DFT results

According to PBEsol, Rh2Sc7Te2 (Imm2, orthorhombic) has a calculated E_gap of 0.0 eV. At the r2SCAN+rVV10 level, C12H17BO4S (P-1, triclinic) shows a formation enthalpy of -0.3 eV atom⁻¹. According to r2SCAN, the BiNb2O8Sb (110) surface (P2_1, monoclinic) has a surface energy γ of 0.8 J m⁻². At the r2SCAN level, CaCoGe3 (I4mm, tetragonal) shows a real permittivity ε′ at 633 nm of 0.37 and an imaginary permittivity ε″ at 633 nm of 21. According to r2SCAN, Ag2LiSr (P6_3/mmc, hexagonal) has a mass per unit volume of 5.20 g/cm3, an energy relative to competing phases of 9 meV atom⁻¹, an E_coh per atom of 2.50 eV atom⁻¹ and a DOS at E_F of 0.36 per eV per atom. According to r2SCAN, C2V5 (C2/c, monoclinic) has a shear modulus of 127 GPa, an elastic modulus (E) of 329 GPa, a Poisson ratio (ν) of 0.29, a mass per unit volume of 6.25 g/cm3, a K of 264 GPa and a Ranganathan–Ostoja-Starzewski anisotropy index of 0.24. According to CAM-B3LYP, iridarsenite (iridium diarsenide) (P2_1/c, monoclinic) (on the r2SCAN structure) has a calculated minimum direct band gap of 3.84 eV. According to r2SCAN, AuNNi3 (Cmmm, orthorhombic) has an interband ε_2 at 0.5 eV of 68, an interband ε_2 at 0.75 eV of 48, an interband ε_2 at 1 eV of 43, an interband ε_2 at 1.25 eV of 32, an interband ε_2 at 1.5 eV of 19 and an interband ε_2 at 2 eV of 14. According to HISS, C2NRuW2 (Amm2, orthorhombic) has a mean density of states in a window of roughly ±0.2 eV centred on E_F of 0.203 states/eV per atom. According to r2SCAN, CoCu6IrNiPt (P1, triclinic) (2 + 2 superlattice) has a mean density of states in a window of roughly ±0.4 eV centred on E_F of 0.543 states/eV per atom, a spin polarization near E_F of -18.59 % and a largest local magnetic moment (spin contribution) of 1.886 Bohr magnetons. According to r2SCAN, Rh5RuTa6 (Immm, orthorhombic) has a density of states at the Fermi level with spin-orbit coupling of 0.75 per eV per atom and a cohesive energy per atom with spin-orbit coupling (SOC) of 6.92 eV atom⁻¹. At the r2SCAN level, Ge2MgSc (P4/mmm, tetragonal) shows a Sc-3d N(E_F) per eV per Sc atom of 0.75, a Ge-4s N(E_F) per eV per Ge atom of 0.065 and a Ge-4p N(E_F) per eV per Ge atom of 0.42. At the r2SCAN level, NiPt2Y3 (P2_1/m, monoclinic) shows a width of the hyperbolic region of 0.00 eV and an average interband dielectric loss factor ε″ over the 800–2500 nm band of 35. At the r2SCAN level, the IrO6Sc2 (110) surface (P4_2/mnm, tetragonal) (terminated by O over 2 O) shows an isotropic part of the surface stress tensor (positive for tension) of 0.8 N/m. According to r2SCAN, aluminum azide (Al(N3)3) (R-3, rhombohedral) has a net magnetic moment μ of 0.0 μB per atom. According to r2SCAN, the CaCrCuS3 (10-1) surface (P2_1/m, monoclinic) (terminated by Ca over S) has a surface energy γ of 0.8 J m⁻². Experimentally, Ga2O3 (β, C2/m) has a defect level below the conduction band of 17.5 meV (for Ge, donor). At the r2SCAN with HSE06 band edges level, Ge on Ga's site in beta-Ga2O3 (C2/m) (site 4i at 0.09 0 0.29) (remark: further charges may be stable) shows a trap depth E_c − E_t (+/0) of 0.03 eV. At the MACE-MPA-0 (machine-learned potential) level, ReNiZn4Cd2 (P4/mmm) shows a wavenumber of the lowest-lying optical phonon at the Brillouin zone centre (negative if imaginary) of 71.15 cm^-1. According to HSE06, CsPrS2 (R-3m, rhombohedral) has an optical dielectric constant of 4.48, a refractive index of 2.12, a refractive index anisotropy (Δn) of 0.154, a sub-bandgap reflectance of 0.128 and an optical polarizability of 16.1 Å³ per formula unit. According to r2SCAN, the FeNi3 (20-1) surface (C2/m, monoclinic) (terminated by a half-occupied layer of Fe over Ni) has a work function Φ of 4.3 eV. According to r2SCAN, a neutral Ta-on-Al antisite (Ta(Al)) in AlIr2SbTa2 (Fdd2, orthorhombic) (24-atom cell, from the pure elements) has an E_f of 3.3 eV. According to r2SCAN, H2Ni2Th (P6/mmm, hexagonal) has a ρλ product along the least favorable axis of 11.5 ×10⁻¹⁶ Ω m². According to r2SCAN, Au3Pt2Y (P6/mmm, hexagonal) has a formation enthalpy of -0.5 eV atom⁻¹. According to r2SCAN+rVV10, BiKSn (P6_3mc, hexagonal) has an electron effective mass of 0.14 mₑ. At the r2SCAN+rVV10 level, AlCoHfTe3 (P-3m1, trigonal) shows a net magnetic moment μ of 0.0 μB per atom. At the r2SCAN+D3(BJ) level, Bi4S3Sc4Se8Te (Pm, monoclinic) (remark: doubtful) shows an electron effective mass of 0.42 mₑ. At the Boltzmann equation in r2SCAN level, CaTe4Y2 (Pnma, orthorhombic) (temperature: 300) shows a lattice thermal conductivity (κ_xx + κ_yy + κ_zz)/3 at 300 K in r2SCAN of 1.67 W/m·K, a minimum principal component of κ_ph(300 K) from the BTE at the r²SCAN level of 1.20 W/m·K, a max/min LTC anisotropy at 300 K (DFT-r2SCAN + BTE) of 1.99, a r2SCAN BTE mode-averaged phonon linewidth normalized by frequency at 300 K of 1.82 % and a ratio of coherence conductivity κ_c to total lattice thermal conductivity κ_L at 300 K (BTE with the r2SCAN functional) of 11.49 %. According to r2SCAN, La2S5Zr (Pnma, orthorhombic) has a one-dimensional r.m.s. amplitude of vibration of lanthanum atoms at 0 K of 0.036 Å, a one-dimensional r.m.s. amplitude of vibration of zirconium atoms at 0 K of 0.038 Å and a one-dimensional r.m.s. amplitude of vibration of sulfur atoms at 0 K of 0.051 Å. At the r2SCAN+U level, RbMnPuCl6 (P-31c) shows a V_zz(Rb) of -1.56 ×10²¹ V/m², a rubidium electric field gradient (EFG) asymmetry parameter of 0.14, a magnitude of the Rb quadrupole coupling constant of 5.05 MHz, a position of the highest-frequency peak in the rubidium NQR spectrum of 2.53 MHz, a V_zz(Mn) of -0.23 ×10²¹ V/m² and a manganese electric field gradient (EFG) asymmetry parameter of 0.76. At the r2SCAN+rVV10 level, InMo3Te3 (P63/m) shows an interband ε_2 at 3 eV of 19 and an interband ε_2 at 5 eV of 14. At the HSE06 level, F replacing O (F(O)) in xenotime terbium phosphate (remark: 4f levels left out) shows a trap level E_t − E_v (+/-) of 4.77 eV and a trap depth E_c − E_t (+/-) of 3.11 eV. According to HSE06, the Ag2GeSSe2 (100) surface (Cmc2_1, orthorhombic) (6.1 Å film) has a mean nearest-neighbor separation of 2.408 Å, a film thickness (nucleus to nucleus) of 4.085 Å and a minimum atomic pair distance r_min of 2.303 Å.